First-principles data

At the r²SCAN level, Fe3Ni7Pd2 (C2/m) shows a cell volume V (Z = 2) of 281.5 Å³.
According to r2SCAN+rVV10, Mo13N24 (C2/m) has a unit cell volume (74 atoms) of 720.8 Å³ and a volume per atom of 9.740 Å³.
According to LDA, Hg2ZnS3 (P-3m1) has a unit cell volume of 110.1 Å³ and a number of atoms in the cell of 6.
At the vdW-DF3-opt2 level, CrB-type yttrium monosilicide (Cmcm) shows a volume of the unit cell of 170.9 Å³ and a number of formula units Z of 4.
At the SevenNet-0 (machine-learned potential) level, In4AlP4Bi (Cm) shows a cell volume V (Z = 2) of 549.2 Å³ and a volume per atom of 27.46 Å³.
At the r2SCAN+rVV10 level, KInSe2 (I4/mcm) shows a unit cell volume of 446.1 Å³ and a number of formula units Z of 4.
According to r²SCAN, Sr2LaSi6 (P6/mmm) has a volume of the unit cell (9 atoms) of 201.6 Å³.
According to r²SCAN, YCr2ZrO6 (P21) has a unit cell volume (Z = 2) of 211.2 Å³ and a volume per atom of 10.56 Å³.
According to r2SCAN+D3(BJ), Hf2ZrSnS8 (Pm) has a unit cell volume of 271.7 Å³ and a number of formula units Z of 1.
According to PBEsol, cubic rubidium hexabromotellurate has a cell volume of 1228 Å³ and a number of formula units Z of 4.
At the PBE+U level, Cd2MnWO6 (Fm-3m) shows a volume of the unit cell of 511.6 Å³ and a number of formula units Z of 4.
At the r2SCAN+rVV10 level, indium(I) bromide (InBr) (Cmcm) shows a cell volume V of 248.8 Å³ and a number of atoms in the cell of 8.
At the PBEsol level, Sc2SbTe (P4/mmm) shows a unit cell volume of 97.58 Å³ and a number of atoms in the cell of 4.
According to HSE06, YZrSnC (P-6m2) has a volume of the unit cell of 158.1 Å³ and a number of atoms in the cell of 8.
According to MACE-MPA-0 (machine-learned potential), RuSn5Pb3 (P-62m) has a volume of the conventional unit cell (Z = 1) of 241.3 Å³.
According to rVV10, HgTeSe2 (C2/m) has a cell volume V of 230.1 Å³, a number of formula units Z of 2 and a volume per atom of 28.76 Å³.
According to LDA, GeSi3C3Sn (Pm) has a cell volume V of 109.2 Å³ and a number of atoms in the cell of 8.
According to r2SCAN+rVV10, BaSr2Ca3O6 (C2) has a unit cell volume (24 atoms) of 451.9 Å³ and a volume per atom of 18.83 Å³.
At the r2SCAN+U level, NaCuNi3O8 (P2_1/m) shows a unit-cell volume of 326.0 Å³ and a number of formula units Z of 2.
According to MACE-MPA-0+D3(BJ) (machine-learned potential), paraelectric lead bismuth niobate has a cell volume V of 387.0 Å³ and a number of atoms in the cell of 28.
According to r²SCAN, Cs2AuCl (R-3m) has a volume of the unit cell (hexagonal axes) of 546.3 Å³ and a number of formula units Z of 3.
According to PBE, NaLiNb2O6 (R3) has a cell volume (hexagonal axes) of 358.4 Å³ and a number of atoms in the cell of 30.
At the OFR2 level, GaTi3N2 (P63/mmc) shows a unit cell volume (Z = 2) of 139.4 Å³.
According to PBE+U, K3Na3NiO4 (P63mc) has a cell volume V of 369.6 Å³, a number of atoms in the cell of 22 and a volume per atom of 16.80 Å³.
According to r²SCAN, Ti2N2IBr (Pmmn) has a unit-cell volume of 244.2 Å³ and a number of atoms in the cell of 12.
At the PBEsol level, Sc5Ga3 (P6_3/mcm) shows a volume of the unit cell (16 atoms) of 325.8 Å³.
According to r²SCAN, Pd4Se (Fdd2) has a unit cell volume of 638.8 Å³ and a number of formula units Z of 8.
According to PBE, PrAgGe (P63mc) has a volume of the conventional unit cell of 140.8 Å³ and a number of atoms in the cell of 6.
At the r2SCAN+U level, O3-lithium chromium oxide shows a unit-cell volume (hexagonal axes) of 104.8 Å³, a number of atoms in the cell of 12 and a volume per atom of 8.730 Å³.
According to rVV10, cubic GeTe (Fm-3m) has a volume of the unit cell of 228.8 Å³ and a number of formula units Z of 4.
According to r²SCAN, NaMn2F5 (P-42m) has a unit cell volume of 107.2 Å³ and a number of atoms in the cell of 8.
At the r²SCAN level, La3Cu4Sn4 (Immm) shows a volume of the conventional unit cell of 504.0 Å³, a number of formula units Z of 2 and a volume per atom of 22.91 Å³.